Ir6TiHf (P4/mmm, #123)
functional: DFT (r2SCAN)
asymmetry parameter of the electric field gradient at Hf: 0.00
V_zz at the Ti nucleus: -0.01 ×10²¹ V/m²

BaLa2Ir (R3m)
functional: DFT (r2SCAN)
asymmetry parameter of the electric field gradient at Ba: 0.00

CuLiRb2Cl6 (Fm-3m, #225)
functional: DFT (r2SCAN)
asymmetry parameter of the electric field gradient at Cu: 0.00
absolute value of eQV_zz/h at the copper nucleus: 0.552 MHz
highest nuclear quadrupole resonance frequency of copper: 0.276 MHz
V_zz at the Cl nucleus: 18.8 ×10²¹ V/m²
asymmetry parameter of the electric field gradient at Cl: 0.00
absolute value of eQV_zz/h at the chlorine nucleus: 37.2 MHz

Al2Ga2MgSr (P-3m1, #164)
functional: DFT (r2SCAN)
asymmetry parameter of the electric field gradient at Ga: 0.00
absolute value of eQV_zz/h at the gallium nucleus: 17.7 MHz
highest nuclear quadrupole resonance frequency of gallium: 8.87 MHz
V_zz at the Al nucleus: 1.55 ×10²¹ V/m²
asymmetry parameter of the electric field gradient at Al: 0.00
absolute value of eQV_zz/h at the aluminum nucleus: 5.48 MHz

ZnPd4MgSc2 (R-3m, #166)
functional: DFT (r2SCAN)
asymmetry parameter of the electric field gradient at Zn: 0.00
absolute value of eQV_zz/h at the zinc nucleus: 1.13 MHz
highest nuclear quadrupole resonance frequency of zinc: 0.340 MHz

Ti4CuN2S (P-6m2, #187)
functional: DFT (r2SCAN)
asymmetry parameter of the electric field gradient at S: 0.00
absolute value of eQV_zz/h at the sulfur nucleus: 6.11 MHz
highest nuclear quadrupole resonance frequency of sulfur: 3.06 MHz

Pt8CoMo2 (C2/m, #12)
functional: DFT (r2SCAN)
asymmetry parameter of the electric field gradient at Mo: 0.31
V_zz at the Co nucleus: 5.34 ×10²¹ V/m²
asymmetry parameter of the electric field gradient at Co: 0.35

Cs2LiNiI6 (P-3m1)
functional: r2SCAN+U+rVV10
asymmetry parameter of the electric field gradient at Ni: 0.00
absolute value of eQV_zz/h at the nickel nucleus: 0.280 MHz
highest nuclear quadrupole resonance frequency of nickel: 0.140 MHz
V_zz at the I nucleus: 39.9 ×10²¹ V/m²
asymmetry parameter of the electric field gradient at I: 0.05
absolute value of eQV_zz/h at the iodine nucleus: 664 MHz

Pt5RhNi2 (Pbam, #55)
functional: DFT (r2SCAN)
asymmetry parameter of the electric field gradient at Ni: 0.82
V_zz at the Rh nucleus: -1.72 ×10²¹ V/m²

IrRuMnSi (F-43m, #216), Ru-99 Moessbauer spectrometry
functional: DFT (r2SCAN)
asymmetry parameter of the electric field gradient at Ru: 0.00

NpTeCl9 (P-1, #2)
functional: r2SCAN+rVV10
asymmetry parameter of the electric field gradient at Te: 0.04

BiSr3I3 (Pm-3m, #221)
functional: r2SCAN+rVV10
asymmetry parameter of the electric field gradient at I: 0.00
absolute value of eQV_zz/h at the iodine nucleus: 239 MHz
highest nuclear quadrupole resonance frequency of iodine: 71.6 MHz